DFT results

Within GAM, Ag1 Rb1 Te1 in P63/mmc is found to have a lowest Γ-point phonon frequency excluding acoustic modes (imaginary reported as negative) of 39.76 1/cm.

Within r2SCAN, C40 tantalum digermanide is found to have a lowest Γ-point phonon frequency excluding acoustic modes (imaginary reported as negative) of 78.38 1/cm.

Cd3 Mg3 Se5 Te1 in P3m1 was studied in HSE06, where its lowest Γ-point phonon frequency excluding acoustic modes (imaginary reported as negative) equals 23.65 1/cm.

Co1 Ni5 in P4/mmm (uniaxial strain ε = -1.6% along [110]) was studied in MEAM (force field), where its lowest Γ-point phonon frequency excluding acoustic modes (imaginary reported as negative) equals 104.8 1/cm.

Ba1 Ir1 La2 in R3m was studied in HSE06, where its lowest Γ-point phonon frequency excluding acoustic modes (imaginary reported as negative) equals 26.10 1/cm.

AlB2-type zirconium diboride (biaxial ε_∥ = -0.5%, (10-10) plane) was studied in PBEsol, where its lowest Γ-point phonon frequency excluding acoustic modes (imaginary reported as negative) equals 464.6 1/cm.

Ga1 N5 Sc4 in I4/m was studied in r2SCAN, where its lowest Γ-point phonon frequency excluding acoustic modes (imaginary reported as negative) equals 64.12 1/cm.

Within PBEsol, Ba1 Bi1 Hg1 Rb1 in F-43m is found to have a lowest Γ-point phonon frequency excluding acoustic modes (imaginary reported as negative) of 35.43 1/cm and an optical birefringence (extraordinary minus ordinary) of 0.000.

Within r2SCAN, Li2 O4 Rb2 Th1 in C2/m is found to have a lowest Γ-point phonon frequency excluding acoustic modes (imaginary reported as negative) of 50.59 1/cm, an average electronic part of the relative permittivity of 3.079 and a n_avg (long-wavelength limit, mean over directions) of 1.755.

Within LDA, Hg1 Pb3 S1 Te3 in R3m is found to have a lowest Γ-point phonon frequency excluding acoustic modes (imaginary reported as negative) of 40.01 1/cm.

Within HISS, Ca1 Ge2 Pt1 Si1 in I4mm (+2.4% equibiaxial strain in (110), other strain components zero) is found to have a lowest Γ-point phonon frequency excluding acoustic modes (imaginary reported as negative) of 101.3 1/cm.

Within r²SCAN+D3(BJ), Ga5 In1 Se3 Te3 in Cm (uniaxial strain ε = -1% along [010]) is found to have a lowest Γ-point phonon frequency excluding acoustic modes (imaginary reported as negative) of 42.62 1/cm.

Within PET-OMat-S (machine-learned potential), Fe6IrGa in R-3m is found to have a lowest Γ-point phonon frequency excluding acoustic modes (imaginary reported as negative) of 100.8 1/cm.

Within HSE06, S1 Se1 Zn2 in I-42d (biaxial ε_∥ = +0.5%, (110) plane) is found to have a lowest Γ-point phonon frequency excluding acoustic modes (imaginary reported as negative) of 80.65 1/cm.

Within MACE-MPA-0 (machine-learned potential), As2 Sr1 in P21/m is found to have a lowest Γ-point phonon frequency excluding acoustic modes (imaginary reported as negative) of 53.64 1/cm.

Within HSE06, Ag1 Au1 O4 Sr2 in C2/m (biaxial ε_∥ = +1%, (100) plane) is found to have a lowest Γ-point phonon frequency excluding acoustic modes (imaginary reported as negative) of 62.79 1/cm.

Al2 As4 Ga3 P1 in R3m (uniaxial strain ε = -2.4% along [11-20]) was studied in HSE06, where its lowest Γ-point phonon frequency excluding acoustic modes (imaginary reported as negative) equals 48.23 1/cm.

Within PET-MAD-S 1.6 (machine-learned potential), Pd3 Pt1 Sr2 in R-3m is found to have a lowest Γ-point phonon frequency excluding acoustic modes (imaginary reported as negative) of 79.46 1/cm.

rhombohedral potassium niobate in R3m (biaxial ε_∥ = +1%, (10-10) plane) was studied in PBEsol, where its lowest Γ-point phonon frequency excluding acoustic modes (imaginary reported as negative) equals 101.0 1/cm, its Tr(κ_L)/3 at 300 K equals 7.712 W m-1 K-1, its lattice thermal conductivity perpendicular to the c axis at 300 K equals 7.804 W m-1 K-1, its lattice thermal conductivity parallel to c (300 K) equals 7.526 W m-1 K-1 and its average κ_L at 300 K (isotopically pure) equals 7.749 W m-1 K-1. Measurements on unstrained KNbO3 (orthorhombic, Amm2) find a thermal conductivity of 4 W/(m K).

Within r2SCAN, Al1 Nb1 O6 Pb2 in Fm-3m (shear strain of +1.2% between the [001] and [110] directions) is found to have a lowest Γ-point phonon frequency excluding acoustic modes (imaginary reported as negative) of -28.14 1/cm, an average electronic part of the relative permittivity of 6.129 and a n_avg (long-wavelength limit, mean over directions) of 2.476.

CuAu-ordered GaAlAs2 was studied in r2SCAN, where its lowest Γ-point phonon frequency excluding acoustic modes (imaginary reported as negative) equals 89.61 1/cm, its Tr(κ_L)/3 at 300 K equals 44.22 W m-1 K-1, its lattice thermal conductivity perpendicular to the c axis at 300 K equals 45.94 W m-1 K-1 and its average κ_L at 300 K (isotopically pure) equals 45.08 W m-1 K-1. In experiments on Al0.5Ga0.5As (alloy, F-43m), the thermal conductivity is 11 W/(m K) (alloy).

C5H5N3O in P-1 was studied in rVV10, where its lowest Γ-point phonon frequency excluding acoustic modes (imaginary reported as negative) equals 57.77 1/cm.

Al1 Ge1 Re6 in Pm-3 was studied in HISS, where its lowest Γ-point phonon frequency excluding acoustic modes (imaginary reported as negative) equals 41.23 1/cm.

Within PET-OMat-S (machine-learned potential), NbP in Cmcm is found to have a lowest Γ-point phonon frequency excluding acoustic modes (imaginary reported as negative) of 120.0 1/cm.